Simulation summary

At the DFT (r2SCAN) level, the 151Eu Mössbauer spectrum of orthorhombic CuLuEuS$_{3}$ (space group #63) shows a europium isomer shift referenced to EuF$_{3}$ of -12.9 mm/s, a Eu Mössbauer quadrupole coupling constant e²qQ of 6.23 mm/s, an EFG V$_{zz}$ (Eu) of 4.96 ×10²¹ V/m² and an asymmetry parameter η of the Eu EFG tensor of 0.97.
According to r²SCAN+rVV10, the 151Eu Mössbauer spectrum of orthorhombic EuCsSiS$_{4}$ (space group #19) has a europium isomer shift referenced to EuF$_{3}$ of -3.1 mm/s.